| Formula | Space group | System | Theory | Computed band gap [eV] |
|---|---|---|---|---|
| CrNaS4Ti | Pm, monoclinic | - | HSE06 | 1.12 |
| 1T-LiS2Ti | - | (11-20) biaxial strain, ε = -0.8% | r²SCAN | 0.00 |